Computed values

Calculations on CaRu2Sn2B (space group P4/mmm) with r²SCAN yield an absolute value of eQV_zz/h at the boron nucleus of 1.98 MHz and a B NQR frequency ν_NQR (highest line) of 0.988 MHz.
With r²SCAN, we obtain for Ni9PdAl2 (space group P4/mmm) an absolute value of eQV_zz/h at the aluminum nucleus of 0.503 MHz and an Al NQR frequency ν_NQR (highest line) of 0.151 MHz.
With r2SCAN+rVV10, we obtain for Tl2SrInCl5 (space group Cmc21) an absolute value of eQV_zz/h at the indium nucleus of 91.7 MHz and an In NQR frequency ν_NQR (highest line) of 14.5 MHz.
Calculations on Au2MnAl (space group P4/mmm) with r²SCAN yield an absolute value of eQV_zz/h at the aluminum nucleus of 3.95 MHz and an Al NQR frequency ν_NQR (highest line) of 1.19 MHz.
With r²SCAN, we obtain for CaPtZnGe2 (space group I-4m2) an absolute value of eQV_zz/h at the zinc nucleus of 2.45 MHz, a Zn NQR frequency ν_NQR (highest line) of 0.736 MHz, an EFG tensor eigenvalue V_zz for Ge of 3.80 ×10²¹ V/m², an absolute value of eQV_zz/h at the germanium nucleus of 18.0 MHz and a Ge NQR frequency ν_NQR (highest line) of 2.98 MHz.
With r2SCAN+rVV10, we obtain for SrCuScTeSe2 (space group Cmcm) an absolute value of eQV_zz/h at the copper nucleus of 8.87 MHz, a Cu NQR frequency ν_NQR (highest line) of 4.51 MHz, an EFG tensor eigenvalue V_zz for Sc of 0.94 ×10²¹ V/m², an EFG asymmetry parameter η at the Sc site of 0.06, an absolute value of eQV_zz/h at the scandium nucleus of 4.98 MHz and a Sc NQR frequency ν_NQR (highest line) of 1.07 MHz.
With r²SCAN, we obtain for NiPdTe (space group Pnma) an absolute value of eQV_zz/h at the palladium nucleus of 33.6 MHz, a Pd NQR frequency ν_NQR (highest line) of 9.72 MHz, an EFG tensor eigenvalue V_zz for Te of -4.84 ×10²¹ V/m² and an EFG asymmetry parameter η at the Te site of 0.85.
Calculations on SrMg9Zn2 (space group I41/amd) with r²SCAN yield an absolute value of eQV_zz/h at the zinc nucleus of 7.19 MHz and a Zn NQR frequency ν_NQR (highest line) of 1.97 MHz.
Calculations on CoCrI6 (space group C2/c) with r2SCAN+U+rVV10 yield an absolute value of eQV_zz/h at the chromium nucleus of 0.559 MHz and a Cr NQR frequency ν_NQR (highest line) of 0.291 MHz.
Calculations on CsCeBeSe4 (space group P21/m) with r2SCAN+rVV10 yield an absolute value of eQV_zz/h at the beryllium nucleus of 0.477 MHz and a Be NQR frequency ν_NQR (highest line) of 0.254 MHz.
With r²SCAN, we obtain for MgNiSi3 (space group Cmmm) an absolute value of eQV_zz/h at the nickel nucleus of 10.2 MHz and a Ni NQR frequency ν_NQR (highest line) of 5.10 MHz.
With r²SCAN, we obtain for CrNiPdPt (space group I-4m2) an absolute value of eQV_zz/h at the nickel nucleus of 3.25 MHz, a Ni NQR frequency ν_NQR (highest line) of 1.78 MHz, an EFG tensor eigenvalue V_zz for Pd of 4.16 ×10²¹ V/m², an EFG asymmetry parameter η at the Pd site of 0.23, an absolute value of eQV_zz/h at the palladium nucleus of 66.4 MHz and a Pd NQR frequency ν_NQR (highest line) of 19.7 MHz.